* Mg3HfRh8 in P3m1: PBEsol+DMFT Sommerfeld coefficient 15.89 mJ/(mol K²)
* Pt$_{6}$VW in P-6m2: PBEsol+DMFT Sommerfeld coefficient 13.952 mJ/(mol K²)
* AlGaMn in P4$_{2}$/mmc: PBEsol+DMFT Sommerfeld coefficient 22.791 mJ/(mol K²)
* BFe$_{2}$Ni in I-4, +0.5% uniaxial strain along [001]: PBEsol+DMFT Sommerfeld coefficient 68.56 mJ/(mol K²)